germanium-arsenic-antimony-selenium glass (23 at.% Ge, 18 at.% As, 18 at.% Sb and 41 at.% Se) by r²SCAN+rVV10 (remark: a learned potential made the glass) -> average Born effective charge of As -0.28 e, average Born effective charge of Ge 2.07 e, average Born effective charge of Sb 1.92 e, average Born effective charge of Se -1.88 e
amorphous Al60Si40 oxynitride with 27% N by r²SCAN+rVV10 (remark: a learned potential made the glass) -> average Born effective charge of Al 2.75 e, average Born effective charge of N -2.17 e, average Born effective charge of O -1.86 e, average Born effective charge of Si 3.14 e
Si0.535N0.465:H glass (14 at.% H, ρ = 2.864 g/cm³) by r²SCAN+rVV10 (remark: a learned potential made the glass) -> average Born effective charge of H -0.46 e, average Born effective charge of N -2.78 e, average Born effective charge of Si 2.54 e
Zn-doped SiO2 glass (17 cation % Zn) by r²SCAN+rVV10 (remark: a learned potential made the glass; the cells have voids) -> average Born effective charge of O -1.62 e, average Born effective charge of Si 3.20 e, average Born effective charge of Zn 1.90 e
Si-B-Zn-O glass (cation ratio Si:B:Zn = 63:25:12) by r²SCAN+rVV10 (remark: a learned potential made the glass; the cells have voids) -> average Born effective charge of B 2.25 e, average Born effective charge of O -1.61 e, average Born effective charge of Si 3.23 e, average Born effective charge of Zn 1.86 e
amorphous Sn61Zn39 oxide by r²SCAN+rVV10 (remark: a learned potential made the glass) -> average Born effective charge of O -2.07 e, average Born effective charge of Sn 4.04 e, average Born effective charge of Zn 2.22 e
germanium-selenium-sulfur glass (33 at.% Ge, 30 at.% Se and 37 at.% S) by r²SCAN+rVV10 (remark: a learned potential made the glass) -> average Born effective charge of Ge 2.44 e, average Born effective charge of S -1.36 e, average Born effective charge of Se -1.00 e
amorphous Si25Se75 by r²SCAN+rVV10 (remark: a learned potential made the glass) -> average Born effective charge of Se -0.74 e, average Born effective charge of Si 2.22 e